First-principles data

Task: estimate the DFT-r2SCAN result for TiAlPt₁₀P₂ (space group I4/mmm, No. 139).
Answer: unit cell volume (28 atoms) 422.8 Å³

Task: estimate the DFT-r2SCAN result for MgTa₄Pt₅ (space group P4/mmm, No. 123).
Answer: unit cell volume 160.0 Å³ and number of atoms in the cell 10

Task: estimate the DFT-r2SCAN result for NaIn₂GaCl₄ (space group P2/m, No. 10).
Answer: unit cell volume 227.4 Å³, number of formula units Z 1 and volume per atom 28.42 Å³

Q: What does OFR2 give for Pt₆SnPb₅ (space group R32, No. 155)?
A: The unit cell volume (hexagonal axes, 36 atoms) is 778.5 Å³.

Q: What does DFT-r2SCAN give for Zn₂ZrO₄ (space group Pc, No. 7)?
A: The unit cell volume is 647.4 Å³ and the number of formula units Z is 8.

Q: What does r²SCAN+rVV10 give for W₂Be₁₀C₇ (space group P3̄m1, No. 164)?
A: The unit cell volume is 143.4 Å³ and the number of formula units Z is 1.

Task: estimate the CHGNet 0.3.0 (machine-learned potential) result for SnSi₂ (space group P3m1, No. 156) (remark: doubtful: it relaxed to a cell whose proportions differ from the given one's by over 8%).
Answer: unit cell volume (12 atoms) 299.7 Å³

Task: estimate the DFT-PBEsol result for Mg5NiIn (space group P4/mmm).
Answer: unit cell volume (Z = 1) 141.3 Å³

Q: What does DFT-PBEsol give for ordered SnS₀.₅Te₀.₅ (space group R3̄m, No. 166)?
A: The unit cell volume (hexagonal axes, 12 atoms) is 325.5 Å³ and the volume per atom is 27.13 Å³.

Task: estimate the PBE+D3(BJ) result for GaS (space group R3m, No. 160).
Answer: unit cell volume (hexagonal axes) 256.7 Å³ and number of atoms in the cell 12

Q: What does DFT-PBE give for SrAl3Ga (space group F222)?
A: The unit cell volume (Z = 4) is 447.0 Å³ and the volume per atom is 22.35 Å³.

Q: What does r²SCAN+rVV10 give for AgGa₂Cl₈ (space group C2/m, No. 12)?
A: The unit cell volume (Z = 2) is 583.4 Å³.

Q: What does DFT (LDA) give for ordered Cs₀.₂₅Rb₀.₇₅Au (space group Im3̄m, No. 229)?
A: The unit cell volume (16 atoms) is 493.2 Å³.

Q: What does optB88-vdW give for rock salt HfN (space group Fm3̄m, No. 225)?
A: The unit cell volume is 92.15 Å³ and the number of formula units Z is 4.

Task: estimate the DFT-PBEsol result for NiRhF₆ (space group P3̄1c, No. 163).
Answer: unit cell volume (Z = 2) 180.7 Å³

Task: estimate the DFT-PBEsol result for HfSb₂ (space group I4/mcm, No. 140).
Answer: unit cell volume 277.4 Å³ and number of formula units Z 4

Q: What does DFT-r2SCAN give for Cd₄Hg₂Se₅Te (space group Cm, No. 8)?
A: The unit cell volume (Z = 2) is 723.3 Å³.

Task: estimate the DFT-PBE result for NbRu (space group R-3m).
Answer: unit cell volume (hexagonal axes) 96.58 Å³, number of atoms in the cell 6 and volume per atom 16.10 Å³

Task: estimate the DFT-r2SCAN result for Ba₄Zn₄Ge₁₉ (space group I4̄2m, No. 121).
Answer: unit cell volume (54 atoms) 1239 Å³

Q: What does MACE-MPA-0+D3(BJ) (machine-learned potential) give for Cs₂KMoBr₆ (space group Fm3̄m, No. 225)?
A: The unit cell volume (40 atoms) is 1472 Å³.

Task: estimate the HSE12 result for RuPdP (space group F4̄3m, No. 216).
Answer: unit cell volume (12 atoms) 167.5 Å³

Q: What does DFT-r2SCAN give for LaCo₂Si₄ (space group Pnma, No. 62)?
A: The unit cell volume is 417.5 Å³ and the number of atoms in the cell is 28.

Q: What does DFT-PBEsol give for Ga₃BAs₂Sb₂ (space group Pmm2, No. 25)?
A: The unit cell volume is 183.1 Å³ and the number of formula units Z is 1.

Q: What does SCAN+rVV10 give for Y₂GaCu₃O₆ (space group C2/m, No. 12)?
A: The unit cell volume is 328.2 Å³, the number of formula units Z is 2 and the volume per atom is 13.67 Å³.